## Mg2ZnF6 (Pnnm)
r2SCAN results
S_vib(50 K): 9.0 J/(mol K)
S_vib(100 K): 39.6 J/(mol K)
S_vib(200 K): 118.8 J/(mol K)
S_vib(298 K): 186.3 J/(mol K)
S_vib(600 K): 327.6 J/(mol K)
S_vib(1000 K): 438.3 J/(mol K)

## HgCu2SiSe4 (I-42m, #121)
r2SCAN results
S_vib(50 K): 53.6 J/(mol K)
S_vib(100 K): 126.4 J/(mol K)
S_vib(200 K): 235.2 J/(mol K)
S_vib(298 K): 307.2 J/(mol K)
S_vib(600 K): 442.4 J/(mol K)
S_vib(1000 K): 543.2 J/(mol K)

## Rb2O2H2SeCl4 (Cmc21, #36)
r2SCAN results
S_vib(50 K): 67 J/(mol K)
S_vib(100 K): 162 J/(mol K)
S_vib(200 K): 296 J/(mol K)
S_vib(298 K): 384 J/(mol K)
S_vib(600 K): 551 J/(mol K)
S_vib(1000 K): 679 J/(mol K)

## Tm2BaSe4 (Pnma, #62)
r2SCAN+rVV10 results
S_vib(50 K): 39.9 J/(mol K)
S_vib(100 K): 113.4 J/(mol K)
S_vib(200 K): 218.4 J/(mol K)
S_vib(298 K): 284.9 J/(mol K)
S_vib(600 K): 404.6 J/(mol K)
S_vib(1000 K): 493.5 J/(mol K)

## AlSrSi (P-6m2, #187)
r2SCAN results
S_vib(50 K): 9.0 J/(mol K)
S_vib(100 K): 31.5 J/(mol K)
S_vib(200 K): 68.1 J/(mol K)
S_vib(298 K): 94.2 J/(mol K)
S_vib(600 K): 143.7 J/(mol K)
S_vib(1000 K): 181.5 J/(mol K)

## FeTiSbO6 (P42nm)
r2SCAN+U results
S_vib(50 K): 4.5 J/(mol K)
S_vib(100 K): 27.0 J/(mol K)
S_vib(200 K): 88.2 J/(mol K)
S_vib(298 K): 146.7 J/(mol K)
S_vib(600 K): 278.1 J/(mol K)
S_vib(1000 K): 387.0 J/(mol K)

## Ag3SnCl8 (C222)
r2SCAN+rVV10 results
S_vib(50 K): 86 J/(mol K)
S_vib(100 K): 202 J/(mol K)
S_vib(200 K): 370 J/(mol K)
S_vib(298 K): 480 J/(mol K)
S_vib(600 K): 684 J/(mol K)
S_vib(1000 K): 835 J/(mol K)

## NaTiO5P (P21/c, #14)
r2SCAN results
S_vib(50 K): 7.2 J/(mol K)
S_vib(100 K): 30.4 J/(mol K)
S_vib(200 K): 84.8 J/(mol K)
S_vib(298 K): 133.6 J/(mol K)
S_vib(600 K): 244.0 J/(mol K)
S_vib(1000 K): 338.4 J/(mol K)

## Sn2Sr3Ba (Pmc21, #26)
r2SCAN results
S_vib(50 K): 60.6 J/(mol K)
S_vib(100 K): 139.2 J/(mol K)
S_vib(200 K): 235.8 J/(mol K)
S_vib(298 K): 294.0 J/(mol K)
S_vib(600 K): 397.8 J/(mol K)
S_vib(1000 K): 474.0 J/(mol K)

## Al2(Se2O5)(SeO3)2 (Pc)
r2SCAN results
S_vib(50 K): 20 J/(mol K)
S_vib(100 K): 76 J/(mol K)
S_vib(200 K): 197 J/(mol K)
S_vib(298 K): 306 J/(mol K)
S_vib(600 K): 549 J/(mol K)
S_vib(1000 K): 751 J/(mol K)

## NiSO4 (P21/m, #11)
r2SCAN+U+rVV10 results
S_vib(50 K): 6.6 J/(mol K)
S_vib(100 K): 24.6 J/(mol K)
S_vib(200 K): 64.2 J/(mol K)
S_vib(298 K): 98.4 J/(mol K)
S_vib(600 K): 178.2 J/(mol K)
S_vib(1000 K): 247.2 J/(mol K)
experiment: NiSO4 (Cmcm): standard entropy = 92 J/(mol K) (298.15 K)

## rock-salt TaC (Fm-3m, #225)
r2SCAN results
S_vib(50 K): 3.4 J/(mol K)
S_vib(100 K): 13.0 J/(mol K)
S_vib(200 K): 29.4 J/(mol K)
S_vib(298 K): 42.6 J/(mol K)
S_vib(600 K): 72.0 J/(mol K)
S_vib(1000 K): 96.0 J/(mol K)
experiment: standard entropy = 10.11 cal/(mol K) (298 K)